Simulation summary

Zn5PtZr (space group P4/mmm, No. 123)
functional: r2SCAN
ε′(633 nm): -0.37
imaginary part of the dielectric function at 633 nm: 13

HoNiSb2 (space group P4/nmm)
functional: r2SCAN
electric field gradient V_zz at Ni: 1.17 ×10²¹ V/m²
Ni-site field-gradient asymmetry parameter: 0.00
abs(C_Q) for Ni: 4.58 MHz
highest-frequency Ni NQR line: 2.29 MHz

CrAlInF6 (space group C2, No. 5)
functional: r2SCAN+U
vibrational free energy F_vib at T = 50 K: 51 meV atom⁻¹
vibrational free energy F_vib at T = 100 K: 48 meV atom⁻¹
vibrational free energy F_vib at T = 200 K: 32 meV atom⁻¹
vibrational free energy F_vib at T = 298 K: 8 meV atom⁻¹
vibrational free energy F_vib at T = 600 K: -104 meV atom⁻¹
vibrational free energy F_vib at T = 1000 K: -310 meV atom⁻¹

magnesium manganite (space group P1, No. 1)
functional: r2SCAN+U
energy above the convex hull: 20 meV atom⁻¹
density: 4.38 g/cm^3

RhCs4O4 (space group I4/m, No. 87), (100) surface plane, 17.2 Å thick layer
functional: r2SCAN+D3(BJ)
remark: not the ground state
maximum site-projected spin moment: 1.470 Bohr magnetons

Rb2LiYF6 (space group Fm-3m)
functional: LDA
one-third of the trace of the high-frequency dielectric tensor: 2.285
orientationally averaged refractive index in the long-wavelength limit: 1.512
Δn (n_e − n_o): 0.000

filled beta-Mn-type Ni2Mo3N
functional: r2SCAN
reflectivity at 450 nm: 63 %
reflectivity at 550 nm: 63 %
reflectivity at 633 nm: 64 %
reflectivity at 650 nm: 64 %

ordered CdSe0.5S0.5 (space group P3m1, No. 156), native sulfur interstitial
functional: HSE06
(0/+) level relative to the valence band maximum: 0.24 eV
donor ionization energy (0/+): 1.49 eV

amorphous Si:H (82 at.% Si and 18 at.% H, ρ = 2.229 g/cm³)
functional: r2SCAN+rVV10
remark: a learned potential made the glass
modulus of elasticity in tension: 102 GPa
mean bond length ⟨d⟩: 2.341 Å
formation energy E_f: 0.236 eV per atom
hydrostatic pressure: 2.3 GPa

YCrO4F (space group C2/m), (001) surface, ending in O over Cr
functional: r2SCAN
shift of the outer O atoms toward the vacuum, relative to the slab midplane: -0.05 Å

Ac2TlNaTe4 (space group P2/m, No. 10)
functional: r2SCAN+rVV10
remark: without LO-TO splitting
highest optical phonon frequency at Γ: 127 cm^-1

Mo2ZnO7 (space group P2_1, No. 4), holes in the valence band
functional: r2SCAN + spin-orbit coupling
(S²σ/τ)_max at room temperature: 11 ×10¹⁰ W/(m K² s)
(S²σ/τ)_max at T = 600 K: 17 ×10¹⁰ W/(m K² s)
(S²σ/τ)_max at T = 900 K: 17 ×10¹⁰ W/(m K² s)

SrYb2SbBr3 (space group P4/mmm)
functional: r2SCAN+rVV10
electron density-of-states effective mass: 0.52 mₑ
conduction-band effective DOS at room temperature: 9.4e+18 cm⁻³
spacing of the two lowest CBs: 0.00 eV
m_h: 5.1 mₑ
hole DOS mass m_dh: 5.4 mₑ
effective valence band density of states (300 K): 3.1e+20 cm⁻³

NiCa2SrBa (space group P4/mmm, No. 123)
functional: r2SCAN
ε_2^inter(0.5 eV): 34
ε_2^inter(0.75 eV): 28
ε_2^inter(1 eV): 21
ε_2^inter(1.25 eV): 21
ε_2^inter(1.5 eV): 15
ε_2^inter(2 eV): 8.9

Mo3InMgLiO12 (space group P-1, No. 2)
functional: r2SCAN
stiffness matrix element C44: 37.5 GPa
stiffness matrix element C55: 21.4 GPa
stiffness matrix element C66: 25.7 GPa
stiffness matrix element C14: 4.2 GPa
stiffness matrix element C15: 3.3 GPa
stiffness matrix element C16: 3.0 GPa

La2CuSiN4 (space group C2/m)
functional: r2SCAN
density: 6.30 g/cm^3
signed distance to the hull of all other phases (positive above): 196 meV atom⁻¹
cohesive energy (E_coh): 5.51 eV per atom
electronic DOS g(E_F): 0.08 per eV per atom

germanium diphosphide (space group Pa-3, No. 205), under an applied pressure of 16 GPa
functional: HSE06
lowest zone-centre optic mode frequency (negative when imaginary): 102.1 cm^-1

LaPaSe4 (space group P4/mmm)
functional: r2SCAN+rVV10
electric field gradient V_zz at La: -2.29 ×10²¹ V/m²
La-site field-gradient asymmetry parameter: 0.00
abs(C_Q) for La: 11.4 MHz
highest-frequency La NQR line: 2.44 MHz
electric field gradient V_zz at Se: -7.43 ×10²¹ V/m²
Se-site field-gradient asymmetry parameter: 0.66

KCsGeBr4 (space group I4mm, No. 107)
functional: r2SCAN
r2SCAN E_g w/o SOC: 1.32 eV

CuCo2Hf (space group P4/mmm, No. 123)
functional: r2SCAN
electric field gradient V_zz at Hf: -1.03 ×10²¹ V/m²
Hf-site field-gradient asymmetry parameter: 0.00
abs(C_Q) for Hf: 83.5 MHz
highest-frequency Hf NQR line: 17.9 MHz
electric field gradient V_zz at Co: 2.99 ×10²¹ V/m²
Co-site field-gradient asymmetry parameter: 0.00

AgMg2AlTe4 (space group I-42m)
functional: HSE06
calculated band gap E_g: 2.64 eV

tetragonal SnO2 (100) covered by rhombohedral Y6WO12 (01-12)
functional: r2SCAN+rVV10
ideal work of separation: 1.30 J m-2
shortest interatomic distance across the interface: 2.00 Å
potential step due to the interface dipole: -0.739 eV

In5AgO8 (space group F-43m, No. 216), 300 K
functional: r2SCAN
cubic anharmonicity of the forces at classical thermal amplitudes as a percentage of the harmonic term: 19
four-phonon scattering as a percentage of all scattering of heat-carrying phonons: 9
percentage of lattice thermal conductivity from wave-like tunnelling: 14

NiSr2Sb2 (space group C2/m, No. 12), 121Sb Mössbauer parameters
functional: r2SCAN+rVV10
average Mössbauer isomer shift (IS) referenced to InSb: 1.09 mm/s

cesium uranate (space group I4/mmm, No. 139), under biaxial strain of +1.5% in the (001) plane
functional: PBE0+SOC
calculated smallest direct gap: 4.223 eV

CuZnV3 (space group I4mm, No. 107)
functional: LDA
average DOS within approximately ±0.2 eV of the Fermi level: 0.688 states/eV per atom

RhSi/Si (110) stack, with P segregated at the interface
functional: r2SCAN with HSE06 band edges
remark: this method failed its lab check
Schottky barrier Φ_n: 0.45 eV
Schottky barrier Φ_p: 0.67 eV

Sn4Fe4Zr3 (space group Pnma, No. 62)
functional: r2SCAN
mean atomic volume: 18.1 A^3/atom

amorphous GeSbSe (atomic ratio Ge:Sb:Se = 34:34:32)
functional: r2SCAN+rVV10
remark: a learned potential made the glass; this method failed its lab check; its conductivities tend to be low
k_AF (T = 600 K): 0.181 W/mK

ZrPd2Sb (space group P6_3/mmc, No. 194)
functional: r2SCAN
ε_2^inter(0.5 eV): 11
ε_2^inter(0.75 eV): 24
ε_2^inter(1 eV): 29
ε_2^inter(1.25 eV): 19
ε_2^inter(1.5 eV): 18
ε_2^inter(2 eV): 18

SnPtCa2O6 (space group P2_1/c, No. 14), lithium-for-calcium substitution, optimal growth conditions for forming the defect
functional: r2SCAN with HSE06 band edges
remark: further charges may be stable
formation energy E_f of the defect with charge 0 for a Fermi level at the top of the valence band: 1.82 eV
formation energy E_f of the defect with charge -1 for a Fermi level at the top of the valence band: 2.27 eV

GaTlIr2Fe2Hf2 (space group P-4m2, No. 115)
functional: LAK
remark: doubtful: it includes the strain energy of another functional's geometry
ΔE_f: -0.14 eV per atom